DFT results

tetragonal PtLaMg (space group No. 129) by rVV10 => unit cell volume (6 atoms) 146.4 Å³
orthorhombic LaIBr₂ (space group No. 36) by rVV10 => volume of the conventional unit cell 555.5 Å³, number of atoms in the cell 16, volume per atom 34.72 Å³
rhombohedral Al₄ZnAs₄S (space group No. 160) by DFT (LDA) => unit cell volume (hexagonal axes, 30 atoms) 649.1 Å³, volume per atom 21.64 Å³
monoclinic PtS₂Cl₂ (space group No. 12) by r2SCAN+D3(BJ) => conventional cell volume 207.4 Å³, number of formula units Z 2
orthorhombic ScB₅P₆ (space group No. 38) by rev-vdW-DF2 => cell volume 389.6 Å³, number of formula units Z 2
trigonal InAlPBi (space group No. 156) by WC => conventional cell volume 113.7 Å³, number of atoms in the cell 4
Cs2ZnI3Cl (space group Immm) by r2SCAN+D4 => volume of the unit cell 564.4 Å³, number of atoms in the cell 14
tetragonal Ga₂Ni₂Ba (space group No. 139) by vdW-DF-cx (remark: doubtful: it relaxed to a cell whose proportions differ from the given one's by over 8%) => unit cell volume 184.1 Å³, number of atoms in the cell 10
tetragonal Tl₃La₅ (space group No. 140) by PET-OMAD-S (machine-learned potential) => cell volume V 996.5 Å³, number of formula units Z 4, volume per atom 31.14 Å³
Sr2Al2O5 (space group Ima2) by r2SCAN+rVV10 => conventional cell volume 443.5 Å³, number of atoms in the cell 36
w-boron monoarsenide by DFT-PBE => unit-cell volume 55.68 Å³, number of formula units Z 2, volume per atom 13.92 Å³
diamond cubic Si (space group Fd-3m) by WC => volume of the unit cell (8 atoms) 163.1 Å³
orthorhombic CdNa₂I₄ (space group No. 65) by r2SCAN+D3(BJ)-ATM => unit cell volume (14 atoms) 500.2 Å³
monoclinic SiGe (space group No. 8) by Tersoff (force field) => conventional cell volume (12 atoms) 255.3 Å³
orthorhombic Pt₃Al₃NbTi (space group No. 25) by r2SCAN+D3(BJ) => unit cell volume 243.7 Å³, number of formula units Z 2
tetragonal Al₆TiSc (space group No. 123) by DFT-PBEsol => unit cell volume 128.7 Å³, number of formula units Z 1
monoclinic IrCoRbS₃ (space group No. 11) by DFT-r2SCAN => unit-cell volume (12 atoms) 256.1 Å³
trigonal ZnCdSSe (space group No. 156) by MACE-MPA-0 (machine-learned potential) => unit-cell volume 100.1 Å³, number of formula units Z 1, volume per atom 25.04 Å³
rhombohedral manganese monoxide (space group No. 166) by rigid-ion Morse (force field) (remark: doubtful) => cell volume V (hexagonal axes) 65.65 Å³, number of formula units Z 3
rhombohedral PuCaLi₂O₆ (space group No. 148) by DFT-r2SCAN => volume of the conventional unit cell (hexagonal axes, 30 atoms) 379.8 Å³
Ru4CuAl5 (space group P4/mmm) by DFT-PBEsol => volume of the conventional unit cell 132.0 Å³, number of atoms in the cell 10, volume per atom 13.20 Å³
monoclinic PtNiCoSi₃ (space group No. 6) by DFT-r2SCAN => unit-cell volume (12 atoms) 147.6 Å³
Sc7As3S6 (space group P-31m) by r2SCAN+rVV10 => unit-cell volume (16 atoms) 333.9 Å³
CeThTi6O16 (space group Cm) by DFT-r2SCAN => unit-cell volume 588.0 Å³, number of formula units Z 2
tetragonal AlGa₂Sb₃ (space group No. 119) by CHGNet 0.3.0 (machine-learned potential) => conventional cell volume (Z = 2) 357.8 Å³
monoclinic TaSc₂CuN₄ (space group No. 14) by DFT-r2SCAN => volume of the unit cell (Z = 4) 383.4 Å³
NiC4N2H8O4 (space group C2/m) by r2SCAN+rVV10 => volume of the unit cell (38 atoms) 313.4 Å³
tetragonal CdBi₂O₄ (space group No. 139) by DFT-r2SCAN => unit-cell volume 239.1 Å³, number of atoms in the cell 14, volume per atom 17.08 Å³
Ru3Pd3Al5Sn (space group Cmm2) by DFT-PBEsol => cell volume V 339.0 Å³, number of formula units Z 2
monoclinic Y₄AsSbBi₂ (space group No. 10) by DFT-HSE06 => cell volume V 233.1 Å³, number of formula units Z 1
orthorhombic TiBi₂O₅ (space group No. 36) by DFT-r2SCAN => unit-cell volume 496.0 Å³, number of formula units Z 4, volume per atom 15.50 Å³
orthorhombic ZrNiN₂ (space group No. 62) by DFT-r2SCAN => unit cell volume 196.2 Å³, number of atoms in the cell 16, volume per atom 12.26 Å³